r2SCAN+U predicts that FeP2O7 (space group P21) has a formation enthalpy of -2.06 eV atom⁻¹.

r2SCAN+rVV10 predicts that Cd3 Cl8 Tl2 (space group R-3m) has a formation enthalpy of -1.35 eV atom⁻¹.

MACE-MPA-0 (machine-learned potential) gives niobium pentoxide (space group I4/mmm) a formation enthalpy of -2.60 eV atom⁻¹. Experiment gives Nb2O5 (phase not stated) a formation enthalpy of -455.2 kcal/mol (298 K, combustion calorimetry).

r2SCAN predicts that Cr2 F12 Ga1 K4 (space group I41md) has a formation enthalpy of -3.04 eV atom⁻¹.

r2SCAN+rVV10 predicts that Cl6 Cr1 Mg1 Rb2 (space group Cmmm) has a formation enthalpy of -2.06 eV atom⁻¹.

r2SCAN+rVV10 predicts that Ag1 I6 Rb2 Rh1 (space group P-3m1) (without spin polarization) has a formation enthalpy of -0.84 eV atom⁻¹.

r2SCAN gives B1 F5 H1 Na1 (space group C2) a formation enthalpy of -2.76 eV atom⁻¹.

PBEsol predicts that B2 NiAl (space group Pm-3m) has a formation enthalpy of -0.68 eV atom⁻¹. Experimentally, it has a formation enthalpy of -117.6 kJ/mol (298 K).

r2SCAN predicts that K2PtI4 (space group P4/mmm) has a formation enthalpy of -1.04 eV atom⁻¹.

PBEsol gives CdZnS2 (space group R3m) a formation enthalpy of -0.69 eV atom⁻¹.

SCAN predicts that zinc-blende cadmium selenide has a formation enthalpy of -0.69 eV atom⁻¹. In the lab, CdSe (α, P63mc) shows a formation enthalpy of -147.1 kJ/mol (298.15 K, third-law evaluation, Knudsen effusion vapour pressure).

AM05 predicts that C2 Nb1 Si1 (space group P-4m2) (remark: doubtful: it includes the strain energy of another functional's geometry) has a formation enthalpy of 0.26 eV atom⁻¹.

r2SCAN gives Be1 Si1 Ti1 (space group P63/mmc) a formation enthalpy of -0.55 eV atom⁻¹.

r2SCAN predicts that Nb3S4 (space group P63/m) has a formation enthalpy of -1.30 eV atom⁻¹.

r2SCAN predicts that lithium aluminum selenide (space group P212121) has a formation enthalpy of -1.23 eV atom⁻¹.

r2SCAN gives Cs2 O7 Sr1 Ta2 (space group I4/mmm) a formation enthalpy of -2.96 eV atom⁻¹.

r2SCAN+rVV10 predicts that LiOCN (space group R3m) has a formation enthalpy of -1.10 eV atom⁻¹.

PBE predicts that Co1 P1 Zr1 (space group Pnma) has a formation enthalpy of -1.18 eV atom⁻¹.

r2SCAN gives layered perovskite K2MgF4 a formation enthalpy of -3.43 eV atom⁻¹.

r2SCAN+rVV10 gives ThCr2Si2-type BaZn2P2 a formation enthalpy of -0.83 eV atom⁻¹.

PBE gives Ta2W5Ru (space group P4/mmm) a formation enthalpy of -0.13 eV atom⁻¹.

r2SCAN gives C3 Hf2 V2 (space group C2/m) a formation enthalpy of -0.84 eV atom⁻¹.

r2SCAN gives Cs1 O8 S2 Sc1 (space group P-3m1) a formation enthalpy of -2.22 eV atom⁻¹. Experimentally, Cs1 O8 S2 Sc1 (trigonal, anhydrous alum type, P321) has a formation enthalpy of -619.4 kcal/mol (298 K, solution calorimetry).

r2SCAN gives Ca1 Mg2 Pd2 (space group I4/mmm) a formation enthalpy of -0.57 eV atom⁻¹.

rev-vdW-DF2 predicts that Ag2 Cl3 K5 Se2 (space group R-3m) has a formation enthalpy of -1.41 eV atom⁻¹.

PBE+D3(BJ) predicts that C1 Se3 Zn1 (space group R-3c) (remark: doubtful: it includes the strain energy of another functional's geometry) has a formation enthalpy of 0.26 eV atom⁻¹.

PBEsol predicts that Ni2 Ti1 Zr1 (space group Fm-3m) has a formation enthalpy of -0.34 eV atom⁻¹.

r2SCAN+rVV10 predicts that NaOH·3H2O (space group Cm) has a formation enthalpy of -1.17 eV atom⁻¹.

LDA predicts that Cd2 Mg1 S3 (space group I-4m2) (remark: doubtful: it includes the strain energy of another functional's geometry) has a formation enthalpy of -0.96 eV atom⁻¹.

rev-vdW-DF2 predicts that F1 I1 Tl1 (space group C2/m) has a formation enthalpy of -1.16 eV atom⁻¹.

r2SCAN gives O8 Sn1 Zn6 (space group Fm-3m) a formation enthalpy of -1.54 eV atom⁻¹.

r2SCAN gives Ge1 Ir2 Sr1 (space group R-3m) a formation enthalpy of -0.50 eV atom⁻¹.